{"compound": "LaIr2SnP (lanthanum iridium tin phosphide)", "space_group": "P4/nmm", "method": "r2SCAN", "shear modulus [GPa]": 63.2, "Young's modulus [GPa]": 166, "Poisson ratio": 0.32, "density [g/cm³]": 11.4, "hydrostatic bulk modulus [GPa]": 151, "universal anisotropy index": 0.08}
{"compound": "C6H14O2S2", "space_group": "P-1", "method": "r²SCAN+rVV10", "elastic constant (C44) [GPa]": 11.6, "elastic constant (C55) [GPa]": 6.3, "elastic constant (C66) [GPa]": 8.5, "elastic constant (C14) [GPa]": -3.9, "elastic constant (C15) [GPa]": 1.0, "elastic constant (C16) [GPa]": -0.7}
{"compound": "Bi2OSe2", "space_group": "Cmc21", "method": "r²SCAN+rVV10", "remark": "without LO-TO splitting", "highest zone-center phonon frequency [cm-1]": 464}
{"compound": "lutetium(III) sulfide", "space_group": "Ia-3", "system": "substitutional Fe impurity at the Lu site", "method": "r²SCAN, against HSE06's band edges", "defect's donor level, below the conduction-band bottom [eV]": 2.98, "defect's acceptor level, above the valence-band top [eV]": 1.63, "defect's deepest level, from the nearer band edge [eV]": 1.60}
{"compound": "Sr2InIrO6 (strontium indium iridium oxide)", "space_group": "Fm-3m", "method": "r2SCAN", "nearest neighbours (Ir–O) [Å]": 1.95, "nearest neighbours (In–O) [Å]": 2.10, "nearest neighbours (Sr–O) [Å]": 2.86}
{"compound": "Sm2Ti2O5S2", "space_group": "I4/mmm", "method": "r²SCAN+D3", "remark": "4f levels left out", "calculated least direct gap [eV]": 1.15, "expt.": "band gap 2.13 eV"}
{"compound": "Sc4Ru2In5 intermetallic", "space_group": "P2/m", "method": "r2SCAN", "plasma frequency [eV]": 3.94, "rms Fermi velocity [×10⁵ m/s]": 4.53, "resistivity times mean free path [×10⁻¹⁶ Ω m²]": 15.6, "lowest plasma frequency [eV]": 3.33, "highest plasma frequency [eV]": 4.73, "resistivity times mean free path along best axis [×10⁻¹⁶ Ω m²]": 11.7}
{"compound": "Ti8Al4CN3", "space_group": "P-3m1", "system": "(10-12) slab", "method": "r2SCAN", "work function [eV]": 3.67}
{"compound": "cubic AgBr (100) on top of orthorhombic SrSnO3 (010)", "method": "r²SCAN+rVV10 with HSE06 band edges", "valence offset (film less substrate) [eV]": 1.55, "conduction offset (film less substrate) [eV]": -0.0834}
{"compound": "cubic indium sesquioxide", "system": "In vacancy adjacent to a substitutional Zr impurity at the In site", "method": "HSE06", "remark": "Zr_In–v_In(+2) can rearrange into a lower defect; the host may rearrange around Zr_In–v_In(+2); v_In(+2) can rearrange into a lower defect; the host may rearrange around v_In(+2)", "binding energy (positive if they attract) (Fermi level at the host's own trapped hole's level) [eV]": -0.22}
{"compound": "PrMnCoSi2 (praseodymium manganese cobalt silicide)", "space_group": "I-4m2", "system": "double counting: fixed, bands: pbesol, kelvin: 600", "method": "PBEsol+DMFT at 600 K with a fixed double counting", "remark": "4f levels left out; 4f moments left out", "magnetic ions' share of the states at the poorer edge of the gap by DMFT, taken as 0 if there is no gap or a wide band sets it [%]": 0.00, "mean lasting moment of the Mn atoms by DMFT [μB]": 2.46}
{"compound": "Rb3AsTe3", "space_group": "C2/c", "method": "r²SCAN+rVV10", "volume [Å³/atom]": 40.0}
{"compound": "BiAlSbO6", "space_group": "P-31c", "system": "Sb-121 Mossbauer data", "method": "r2SCAN", "isomer shift against InSb (Sb) [mm/s]": 8.07, "quadrupole coupling (Sb) [mm/s]": -2.46, "field gradient Vzz (Sb) [×10²¹ V/m²]": 5.61, "field gradient's asymmetry (Sb)": 0.00}
{"compound": "NbRh2 intermetallic", "space_group": "Pnma", "method": "r2SCAN", "volume [Å³/atom]": 15.0}
{"compound": "SrCa3Te4 (strontium calcium telluride)", "space_group": "Cmmm", "method": "r²SCAN shifted to the HSE06 gap + spin-orbit coupling", "refractive index at long wavelengths": 2.41, "electronic permittivity": 5.80, "refractive index at 589 nm": 2.59, "birefringence at long wavelengths": 0.001, "birefringence at 589 nm": 0.002, "onset of direct absorption at 1 per μm [eV]": 3.06}
{"compound": "KNb4O6 (potassium niobium oxide)", "space_group": "P4/mmm", "method": "r2SCAN", "bulk modulus [GPa]": 197}